{"formula": "PaO3", "sg": "R-3m", "xc": "r2SCAN", "volume of the unit cell (hexagonal axes) [Å³]": 124.2, "number of formula units Z": 3}
{"formula": "AgSbSn2", "sg": "P4/mmm", "xc": "PET-MAD-S 1.6 (machine-learned potential)", "remark": "doubtful: it relaxed to a cell whose proportions differ from the given one's by over 8%", "volume of the conventional unit cell (Z = 1) [Å³]": 98.46}
{"formula": "Sn2Ag2AuSb", "sg": "R-3m, rhombohedral", "xc": "PBEsol", "unit cell volume (hexagonal axes, 18 atoms) [Å³]": 410.1}
{"formula": "hcp Ta", "sg": "P63/mmc, hexagonal", "xc": "r2SCAN", "unit-cell volume (2 atoms) [Å³]": 37.09, "volume per atom [Å³]": 18.54}
{"formula": "Ga15Cu16BTe16S16", "sg": "P1, triclinic", "xc": "r2SCANh", "conventional cell volume [Å³]": 1424, "number of atoms in the cell": 64}
{"formula": "In2Pt", "sg": "Fm-3m, cubic", "xc": "r2SCAN", "volume of the unit cell (Z = 4) [Å³]": 262.7}
{"formula": "cubic perovskite ZrBaO3", "xc": "r2SCAN", "unit cell volume [Å³]": 74.42, "number of formula units Z": 1}
{"formula": "A-type Y2O3", "sg": "P-3m1, trigonal", "xc": "SevenNet-l3i5 (machine-learned potential)", "cell volume [Å³]": 69.66, "number of formula units Z": 1}